{"formula": "trigonal PtAgB2F8", "sg": "P-3m1, #164", "xc": "PBEsol", "volume of the conventional unit cell [Å³]": 171.0, "number of formula units Z": 1}
{"formula": "trigonal TiWAlC", "sg": "P-3m1, #164", "xc": "LDA", "volume of the conventional unit cell [Å³]": 104.2, "number of atoms in the cell": 8}
{"formula": "rhombohedral NaLiSiB3", "sg": "R-3m, #166", "xc": "r2SCAN+rVV10", "volume of the conventional unit cell (hexagonal axes, Z = 6) [Å³]": 467.3}
{"formula": "tetragonal ScPt2Ag", "sg": "P4/mmm, #123", "xc": "PBEsol", "volume of the conventional unit cell [Å³]": 63.70, "number of formula units Z": 1}
{"formula": "ZrTiNbN3", "sg": "I4mm", "xc": "SevenNet-l3i5 (machine-learned potential)", "volume of the conventional unit cell [Å³]": 132.5, "number of atoms in the cell": 12, "volume per atom [Å³]": 11.04}
{"formula": "TiMoSe4", "sg": "P-3m1", "xc": "GFN1-xTB (tight binding)", "remark": "doubtful: it relaxed to a cell whose proportions differ from the given one's by over 8%", "volume of the conventional unit cell [Å³]": 238.2, "number of formula units Z": 2, "volume per atom [Å³]": 19.85}
{"formula": "cubic MgLaScCd", "sg": "F-43m, #216", "xc": "r2SCAN+D3(BJ)", "volume of the conventional unit cell [Å³]": 418.1, "number of formula units Z": 4, "volume per atom [Å³]": 26.13}
{"formula": "IrSiSe", "sg": "P21/c", "xc": "PBEsol", "volume of the conventional unit cell (12 atoms) [Å³]": 204.5}
{"formula": "tetragonal KAlGe2P4", "sg": "I-4m2, #119", "xc": "r2SCAN", "volume of the conventional unit cell [Å³]": 356.2, "number of formula units Z": 2}
{"formula": "orthorhombic TaCrCN", "sg": "Pmm2, #25", "xc": "PBE", "volume of the conventional unit cell [Å³]": 39.24, "number of formula units Z": 1, "volume per atom [Å³]": 9.811}
{"formula": "tetragonal Cd4BeS5", "sg": "I-4, #82", "xc": "r2SCAN", "volume of the conventional unit cell (Z = 2) [Å³]": 453.0}
{"formula": "tetragonal KCaI3", "sg": "P4/mbm, #127", "xc": "PBE", "volume of the conventional unit cell [Å³]": 447.7, "number of atoms in the cell": 10}
{"formula": "trigonal Cu2BrI", "sg": "P3m1, #156", "xc": "PBEsol", "volume of the conventional unit cell [Å³]": 96.20, "number of formula units Z": 1, "volume per atom [Å³]": 24.05}
{"formula": "hexagonal NdAl3C3", "sg": "P63/mmc, #194", "xc": "r2SCANh", "volume of the conventional unit cell [Å³]": 183.7, "number of formula units Z": 2}
{"formula": "tetragonal Ni5Ge2B", "sg": "I4/mcm, #140", "xc": "PBE", "volume of the conventional unit cell (Z = 4) [Å³]": 358.1, "volume per atom [Å³]": 11.19}
{"formula": "SeO2", "sg": "P42/mbc", "xc": "r2SCAN+D3(BJ)", "volume of the conventional unit cell (24 atoms) [Å³]": 348.1}
{"formula": "sodalite-type Sr4Al6O12S", "xc": "SCAN+rVV10", "volume of the conventional unit cell (Z = 2) [Å³]": 791.7}
{"formula": "cubic Rh2Si", "sg": "Fm-3m, #225", "xc": "PBE", "volume of the conventional unit cell [Å³]": 176.9, "number of atoms in the cell": 12}
{"formula": "tetragonal Sn8GePb7", "sg": "P-4, #81", "xc": "r2SCAN", "volume of the conventional unit cell [Å³]": 597.6, "number of atoms in the cell": 16}
{"formula": "rhombohedral Zr2VW3", "sg": "R-3m, #166", "xc": "PBE", "volume of the conventional unit cell (hexagonal axes) [Å³]": 326.5, "number of formula units Z": 3, "volume per atom [Å³]": 18.14}
{"formula": "ScZn2GaAl", "sg": "Imm2", "xc": "PBEsol", "volume of the conventional unit cell (10 atoms) [Å³]": 166.2}
{"formula": "rock-salt ScN", "sg": "Fm-3m, #225", "xc": "PBE", "volume of the conventional unit cell (Z = 4) [Å³]": 91.75}
{"formula": "tetragonal Mo3CrRh4", "sg": "I4/mmm, #139", "xc": "r2SCAN", "volume of the conventional unit cell (Z = 2) [Å³]": 226.9}
{"formula": "fcc Ag", "xc": "GFN1-xTB (tight binding)", "volume of the conventional unit cell (4 atoms) [Å³]": 75.62}